Calculated properties

| formula | symmetry | system | method | electronic density of states near the Fermi level (within about 0.2 eV) [states/eV per atom] |
|---|---|---|---|---|
| tetragonal Al₄Mo₃ | I4/mmm | in the Fe₃Al₄ lattice | r²SCAN+rVV10 | 0.595 |